Simulation summary

NbW4Si10 in I4/mmm was studied in r²SCAN, where its energy above the ground-state hull equals 20 meV atom⁻¹, its cohesion energy equals 6.00 eV atom⁻¹, its N(EF) equals 0.15 per eV per atom, its γ_band equals 5.4 mJ/(mol K²), its D_calc equals 9.01 g cm⁻³ and its ΔHf (incl. SOC) equals -0.318 eV atom⁻¹.

Co4NiAl3 in P4mm (+3.38% shear strain between [001] and [100]) was studied in PBEsol+DMFT, where its Sommerfeld constant equals 155.60 mJ/(mol K²).

cubic RbBi2 in Fd-3m was studied in r²SCAN+rVV10, where its lattice vibrational entropy at 50 K equals 45.6 J/(mol K), its lattice vibrational entropy at 100 K equals 90.6 J/(mol K), its lattice vibrational entropy at 200 K equals 140.7 J/(mol K), its lattice vibrational entropy at 298 K equals 170.1 J/(mol K), its lattice vibrational entropy at 600 K equals 222.3 J/(mol K) and its lattice vibrational entropy at 1000 K equals 260.4 J/(mol K).

hexagonal CdTe in P63mc was studied in a learned potential, quasi-harmonic to first order, at constant pressure, on a structure that the potential relaxed and DFT didn't, where its heat capacity at constant pressure at 300 K by a learned potential equals 48.8 J/(mol K). In experiments on CdTe (F-43m), the heat capacity is 50.4 J/(mol K) (300 K).

Within r²SCAN, rhombohedral SrCaMg2In4 in R-3m is found to have an energy above the ground-state hull of 87 meV atom⁻¹, a cohesion energy of 2.49 eV atom⁻¹, a N(EF) of 0.33 per eV per atom, a γ_band of 6.32 mJ/(mol K²) and a D_calc of 4.66 g cm⁻³.

Within r²SCAN, monoclinic Zr3Ni2Ge4 in C2/m is found to have an energy above the ground-state hull of 78 meV atom⁻¹, a cohesion energy of 5.36 eV atom⁻¹, a N(EF) of 0.48 per eV per atom, a γ_band of 10.26 mJ/(mol K²) and a D_calc of 7.65 g cm⁻³.

monoclinic MnFe3P2 in Pm was studied in r²SCAN, where its energy above the ground-state hull equals 27 meV atom⁻¹, its cohesion energy equals 4.40 eV atom⁻¹, its N(EF) equals 0.46 per eV per atom, its γ_band equals 6.54 mJ/(mol K²) and its D_calc equals 6.94 g cm⁻³.

Within r²SCAN, orthorhombic Ca3PtAg2 in Cmmm is found to have an energy above the ground-state hull of 30 meV atom⁻¹, a cohesion energy of 3.47 eV atom⁻¹, a N(EF) of 0.59 per eV per atom, a γ_band of 8.34 mJ/(mol K²), a D_calc of 6.26 g cm⁻³ and a ΔHf (incl. SOC) of -0.502 eV atom⁻¹.

rhombohedral FeCo6 in R-3 was studied in r²SCAN, harmonic, where its upper bound over lower bound of the lowest forbidden phonon frequency range (DFT-r2SCAN, 1 if there is none) equals 1, its phonon zero-point energy computed with the r2SCAN functional equals 38.3 meV atom⁻¹, its harmonic vibrational entropy at 298 K from r2SCAN equals 191.8 J/(mol K) and its volumetric heat capacity at 298 K in the harmonic approximation (r2SCAN) equals 3.471 MJ/(m³·K).

Within r²SCAN, monoclinic Y4COS2 in P2/m is found to have an energy above the ground-state hull of 70 meV atom⁻¹, a cohesion energy of 6.21 eV atom⁻¹, a N(EF) of 0.31 per eV per atom, a γ_band of 5.92 mJ/(mol K²) and a D_calc of 5.13 g cm⁻³.

Within PET-OMat, harmonic, at constant volume, on a structure that the potential relaxed and DFT didn't, monoclinic YNi2F7 in P21 is found to have a harmonic phonon heat capacity at 298 K calculated with a machine-learned potential of 214 J/(mol K).

amorphous Sn65Ga29In6 oxide was studied in r²SCAN+rVV10 (remark: a learned potential made the glass), where its vibrational entropy S_vib at 300 K equals 2.33 k_B per atom and its zero-point vibrational energy equals 69.2 meV atom⁻¹.

Within r²SCAN+rVV10, Ca2PdBi2 in C2/m is found to have an energy above the ground-state hull of 55 meV atom⁻¹, a cohesion energy of 3.61 eV atom⁻¹, a N(EF) of 0.38 per eV per atom, a γ_band of 4.45 mJ/(mol K²), a D_calc of 7.38 g cm⁻³ and a ΔHf (incl. SOC) of -0.795 eV atom⁻¹.

Within PBEsol+DMFT, triclinic VS3 in P-1 (+1.5% [100]/[010] shear strain) is found to have a Sommerfeld constant of 15.388 mJ/(mol K²).

orthorhombic Mg5Au6Ga in Immm was studied in r²SCAN, where its energy above the ground-state hull equals 19 meV atom⁻¹, its cohesion energy equals 3.19 eV atom⁻¹, its N(EF) equals 0.26 per eV per atom, its γ_band equals 7.2 mJ/(mol K²), its D_calc equals 10.96 g cm⁻³ and its ΔHf (incl. SOC) equals -0.541 eV atom⁻¹.

trigonal Pu2AsCl2 in P-3m1 was studied in r²SCAN+rVV10, where its energy above the ground-state hull equals 43 meV atom⁻¹, its cohesion energy equals 4.56 eV atom⁻¹, its N(EF) equals 1.17 per eV per atom, its γ_band equals 13.80 mJ/(mol K²), its D_calc equals 7.74 g cm⁻³ and its ΔHf (incl. SOC) equals -1.884 eV atom⁻¹.

orthorhombic Mg2Zr in Cmcm was studied in r²SCAN, where its energy above the ground-state hull equals 71 meV atom⁻¹, its cohesion energy equals 2.98 eV atom⁻¹, its N(EF) equals 0.66 per eV per atom, its γ_band equals 4.68 mJ/(mol K²) and its D_calc equals 3.43 g cm⁻³.

Within r²SCAN, monoclinic Pa3Pd2Si4 in C2/m is found to have an energy above the ground-state hull of 0.0 meV atom⁻¹, a cohesion energy of 5.82 eV atom⁻¹, a N(EF) of 0.86 per eV per atom, a γ_band of 18.27 mJ/(mol K²), a D_calc of 9.78 g cm⁻³ and a ΔHf (incl. SOC) of -0.740 eV atom⁻¹.

Within r²SCAN, monoclinic Mn2Pt4Zn3 in C2/m is found to have an energy above the ground-state hull of 50 meV atom⁻¹, a cohesion energy of 4.33 eV atom⁻¹, a N(EF) of 0.28 per eV per atom, a γ_band of 6.03 mJ/(mol K²), a D_calc of 13.87 g cm⁻³ and a ΔHf (incl. SOC) of -0.577 eV atom⁻¹.

trigonal CoSnTeO6 in P-31c was studied in r²SCAN+U, where its CV at 50 K equals 22.5 J/(mol K), its CV at 100 K equals 62.1 J/(mol K), its CV at 200 K equals 126.0 J/(mol K), its CV at 298 K equals 164.7 J/(mol K), its CV at 600 K equals 206.1 J/(mol K) and its CV at 1000 K equals 217.8 J/(mol K).

Within r²SCAN+U, monoclinic Ca3LaV4O12 in Pm is found to have an energy above the ground-state hull of 0.0 meV atom⁻¹, a N(EF) of 0.08 per eV per atom, a γ_band of 3.8 mJ/(mol K²) and a D_calc of 4.90 g cm⁻³.

Within r²SCAN, harmonic, at constant volume, tetragonal V3B2 in P4/mbm is found to have a harmonic heat capacity CV at 298 K (r2SCAN) of 88.5 J/(mol K).

Within r²SCAN, rhombohedral Mg2Rh3Sn2 in R-3m is found to have an energy above the ground-state hull of 65 meV atom⁻¹, a cohesion energy of 4.29 eV atom⁻¹, a N(EF) of 0.58 per eV per atom, a γ_band of 9.52 mJ/(mol K²), a D_calc of 8.02 g cm⁻³ and a ΔHf (incl. SOC) of -0.535 eV atom⁻¹.

amorphous Co68B26Ta6 was studied in r²SCAN (remark: a learned potential made the glass), where its vibrational entropy S_vib at 300 K equals 2.89 k_B per atom and its zero-point vibrational energy equals 53.1 meV atom⁻¹.

SrIn5Al in P4/mmm was studied in r²SCAN, where its energy above the ground-state hull equals 85 meV atom⁻¹, its cohesion energy equals 2.69 eV atom⁻¹, its N(EF) equals 0.38 per eV per atom, its γ_band equals 6.30 mJ/(mol K²) and its D_calc equals 6.10 g cm⁻³.

Y2Ni4GeP3 in P4mm was studied in r²SCAN, where its energy above the ground-state hull equals 20 meV atom⁻¹, its cohesion energy equals 5.09 eV atom⁻¹, its N(EF) equals 0.35 per eV per atom, its γ_band equals 8.3 mJ/(mol K²) and its D_calc equals 6.67 g cm⁻³.

trigonal V2S3Se in P3m1 was studied in PBEsol+DMFT, where its Sommerfeld constant equals 24.936 mJ/(mol K²).

Within PBEsol+DMFT, orthorhombic TiRuAl in Cmcm is found to have a Sommerfeld constant of 4.461 mJ/(mol K²).

tetragonal Rb2VI5Br in I4mm was studied in PBEsol+DMFT, where its Sommerfeld constant equals 90.99 mJ/(mol K²).

rhombohedral Mg3Cr3O8 in R-3m was studied in r²SCAN+U, where its energy above the ground-state hull equals 19 meV atom⁻¹, its N(EF) equals 0.12 per eV per atom, its γ_band equals 4.1 mJ/(mol K²) and its D_calc equals 4.09 g cm⁻³.

Within r²SCAN, tetragonal PdAu2Zn in P4/mmm is found to have an energy above the ground-state hull of 0.0 meV atom⁻¹, a cohesion energy of 3.42 eV atom⁻¹, a N(EF) of 0.17 per eV per atom, a γ_band of 1.60 mJ/(mol K²), a D_calc of 14.86 g cm⁻³ and a ΔHf (incl. SOC) of -0.322 eV atom⁻¹.

Within r²SCAN+rVV10, rhombohedral MgSb2Te4 in R-3m is found to have a lattice vibrational entropy at 50 K of 58.1 J/(mol K), a lattice vibrational entropy at 100 K of 141.4 J/(mol K), a lattice vibrational entropy at 200 K of 249.9 J/(mol K), a lattice vibrational entropy at 298 K of 317.1 J/(mol K), a lattice vibrational entropy at 600 K of 437.5 J/(mol K) and a lattice vibrational entropy at 1000 K of 526.4 J/(mol K).